Computed values

According to r2SCAN, AuCu3-type LaPd₃ has a mean Bader charge (La) of 1.47 e and a mean Bader charge (Pd) of -0.49 e.
According to r2SCAN, tetragonal La₆Sn₃N₂ (I4/mmm) has a mean Bader charge (La) of 1.54 e, a mean Bader charge (Sn) of -1.90 e and a mean Bader charge (N) of -1.77 e.
At the r2SCAN+rVV10 level, Tl3CeSb2Te6 (C2/m) shows a mean Bader charge (Tl) of 0.45 e, a mean Bader charge (Ce) of 1.67 e, a mean Bader charge (Sb) of 0.68 e and a mean Bader charge (Te) of -0.73 e.
According to r2SCAN, tetragonal ZnRuSbO₆ (P4₂nm) has a mean Bader charge (Zn) of 1.45 e, a mean Bader charge (Ru) of 2.20 e, a mean Bader charge (Sb) of 3.08 e and a mean Bader charge (O) of -1.12 e.
According to r2SCAN, Ac2Au4ZnSi3 (P-4m2) has a mean Bader charge (Ac) of 1.79 e, a mean Bader charge (Au) of -1.11 e, a mean Bader charge (Zn) of 0.29 e and a mean Bader charge (Si) of 0.18 e.
According to r2SCAN, rhombohedral RhIr₂Pt (R3m) has a mean Bader charge (Rh) of 0.10 e, a mean Bader charge (Ir) of 0.02 e and a mean Bader charge (Pt) of -0.14 e.
At the r2SCAN level, orthorhombic MgZr₆Bi (Amm2) shows a mean Bader charge (Mg) of 1.38 e, a mean Bader charge (Zr) of 0.04 e and a mean Bader charge (Bi) of -1.60 e.
At the r2SCAN level, cubic MoCr₄Al (F4̄3m) shows a mean Bader charge (Mo) of -0.17 e, a mean Bader charge (Cr) of -0.26 e and a mean Bader charge (Al) of 1.19 e.